Simulation summary

According to r2SCAN with spin–orbit coupling, Fe6GeB2 [Immm, orthorhombic] has a spin-only saturation magnetization μ₀M_s of 1.78 T.

According to r2SCAN+U, Rb2NpI2Cl4 [I4/mmm] has an E_form of -1.95 eV/atom.

According to r2SCAN+rVV10, Rb4Tl2S5 [P-1, triclinic] has an energy above the convex hull of 0.0 meV/atom, an E_coh per atom of 3.10 eV/atom, a calculated density of 4.33 g/cm³ and a ΔHf (incl. SOC) of -0.970 eV/atom.

According to r2SCAN+rVV10, C12H16K2MgN12O16 [C2/m] has an n-type DOS effective mass of 4.2 m_e, a Nc at 300 K of 2.2e+20 cm^-3, an E_CB2 − E_CB1 of 0.04 eV, an effective mass of a hole (m*h) of 20 m_e, a hole density-of-states effective mass of 15 m_e and an effective density of states in the valence band at 300 K of 1.5e+21 cm^-3.

According to r2SCAN+rVV10, a-SnSiTe (atomic ratio Sn:Si:Te = 15:46:39) (remark: a learned potential made the glass; its conductivities tend to be high) has a Cahill minimum lattice thermal conductivity at 300 K of 0.38 W m⁻¹ K⁻¹, a Cahill–Pohl κ_min(T → ∞) of 0.39 W m⁻¹ K⁻¹, a longitudinal sound speed cL of 3.16 km s⁻¹ and a transverse elastic wave velocity of 1.77 km s⁻¹.

According to r²SCAN, VSe [P6_3/mmc, hexagonal] (for T = 300 K) has a frequency ω at which the normalized cumulative κL reaches 50% of 109 cm-1 and a frequency ω at which the normalized cumulative κL reaches 90% of 175 cm-1.

According to HSE, Sn incorporated on the Ga sublattice (SnGa) in GaAl2P3 [P31m, trigonal] (substitution level 1/6) has a calculated max. energy gap near EF of 2.017 eV and a calculated electronic gap between occupied and empty levels of 0.000 eV.

At the r²SCAN level, CaZn2TeO6 [R3, rhombohedral] (for T = 300 K) shows a κph ∥ a of 2.2 W m⁻¹ K⁻¹, a lattice thermal conductivity along the b axis of 2.2 W m⁻¹ K⁻¹ and a lattice thermal conductivity κl in the c direction of 1.7 W m⁻¹ K⁻¹.

At the r²SCAN level, Ba2Pd4AgSb3 [P-4m2] shows a small-sphere absorption in water over the 400–700 nm range of 25 μm²/μm³ and a small-sphere absorption in water over the 700–1350 nm range of 9.8 μm²/μm³.

According to r²SCAN, W3Mo3B4 [Amm2] has a reflectance at a wavelength of 450 nm of 50 %, a reflectance at a wavelength of 550 nm of 61 %, a reflectance at a wavelength of 633 nm of 66 % and a reflectance at a wavelength of 650 nm of 67 %.

At the r2SCAN+U level, CdCrPuO6 [P-31c] shows a number of electrons in occupied 4d states per Cd atom of 9.9, a band center ε_4d − E_VBM of occupied Cd states of -7.21 eV, a number of electrons in occupied 3d states per Cr atom of 4.0, a band center ε_3d − E_VBM of occupied Cr states of -2.59 eV, a number of electrons in occupied 6d states per Pu atom of 1.6 and a band center ε_6d − E_VBM of occupied Pu states of -4.62 eV.

At the r²SCAN level, CaPtAgAl5 [Imm2] shows an avg. Im ε_inter for λ from 800 to 2500 nm of 30.

At the HSE level, the (0001) facet of Sr3Mg2Cu2As4 [P-3m1, trigonal] (terminated by Mg over As, from the bulk band edges) shows a CBM depth below vacuum of 2.03 eV.

According to r2SCAN+rVV10, Nb2MoTe6 [C2/m] has a number of electrons in occupied 5p states per Te atom of 4.1 and an occupied Te 5p band centre relative to EF of -3.04 eV.

According to r²SCAN, AgCu4In [F-43m, cubic] has an electron-phonon resistivity at 300 K of 8.0 uOhm cm.

At the r2SCAN+rVV10 level, a-GePTeSe (atomic ratio Ge:P:Te:Se = 10:5:7:78) (remark: a learned potential made the glass; this method failed its lab check; its conductivities tend to be low) shows a thermal conductivity at 100 K from Allen-Feldman theory of 0.118 W m⁻¹ K⁻¹, a thermal conductivity at 150 K from Allen-Feldman theory of 0.123 W m⁻¹ K⁻¹, a thermal conductivity at 200 K from Allen-Feldman theory of 0.126 W m⁻¹ K⁻¹, a thermal conductivity at 250 K from Allen-Feldman theory of 0.127 W m⁻¹ K⁻¹, a thermal conductivity at 400 K from Allen-Feldman theory of 0.128 W m⁻¹ K⁻¹ and a thermal conductivity at 500 K from Allen-Feldman theory of 0.128 W m⁻¹ K⁻¹.

According to r2SCAN+rVV10, Ba3Br5Cl [C2/c, monoclinic] has a calculated band gap Eg of 5.15 eV.

According to r2SCAN+rVV10, BaYNiTe3 [C2/m, monoclinic] has a nearest-neighbour Ni–Te distance of 2.59 angstrom, a nearest-neighbour Y–Te distance of 2.99 angstrom and a nearest-neighbour Ba–Te distance of 3.44 angstrom.

At the r²SCAN level, Fe3RhAs4 [Pm, monoclinic] shows a Drude plasma frequency of 1.81 eV, an RMS Fermi velocity of 2.22 ×10⁵ m/s, a bulk resistivity × electron mean free path of 36.8 ×10⁻¹⁶ Ω m², a minimum plasma frequency of 1.34 eV, a largest principal plasma frequency of 2.18 eV and a ρλ along the most favorable axis of 25.9 ×10⁻¹⁶ Ω m².

At the r²SCAN level, the (201) facet of α-SrTa2O6 shows a surface formation energy of 0.97 J/m2.

According to GGA-PBEsol, Sc6O6SeS2 [P-31m] has an E_form of -3.10 eV/atom.

According to LDA, Nb5Cr [Cmmm] (-3.6% biaxial strain in the (010) plane) (remark: doubtful: the average over energy may be far from the value at the Fermi level itself, and can even change the other way) has a DOS within ~0.2 eV of EF of 1.248 states/eV per atom.

According to BEEF-vdW, the (110) surface of Rh5Ni [P4/mmm] (5.7 Å film) (remark: doubtful) has a DOS within ~0.2 eV of EF of 1.761 states/eV per atom.

According to r²SCAN, Sc6PdGa2 [Immm, orthorhombic] has a Drude plasma frequency of 1.74 eV, an RMS Fermi velocity of 2.04 ×10⁵ m/s, a bulk resistivity × electron mean free path of 38.0 ×10⁻¹⁶ Ω m², a minimum plasma frequency of 1.07 eV, a largest principal plasma frequency of 2.44 eV and a ρλ along the most favorable axis of 24.0 ×10⁻¹⁶ Ω m².